With r2SCAN+rVV10, we obtain for NaTlBa2Te4 in #121 a density ρ of 6.07 g/cm³, a ΔE vs. competing phases of 42 meV per atom and an energy of cohesion of 3.54 eV/atom.
With PBEsol, we obtain for zinc-blende CdTe in F-43m (+0.5% biaxial strain in the (001) plane) a density ρ of 5.783 g/cm³, an average nearest-neighbour interatomic distance of 2.818 Å, a shortest bond length from Cd to its first coordination sphere of 2.818 Å, a maximum first-shell Cd–neighbour separation r_max of 2.818 Å and a strain component in the direction normal to (001) of -0.679 %. In the lab, unstrained CdTe (F-43m) shows a density of 5.86 g/cm³ (300 K).